Calculations on K2CaPbBr6 (No. 146) with DFT (r2SCAN) yield a conventional cell volume (hexagonal axes, 30 atoms) of 1100 Å³ and a volume per atom of 36.68 Å³.

With hybrid DFT (HSE06), we obtain for NiCu (Pmma) a conventional cell volume (Z = 2) of 44.60 Å³.

With optB86b-vdW, we obtain for Al2Te3 (Pmmn) a conventional cell volume of 327.2 Å³ and a number of atoms in the cell of 10.

Calculations on NiSbSe (No. 31) with DFT (r2SCAN) yield a conventional cell volume (6 atoms) of 117.4 Å³.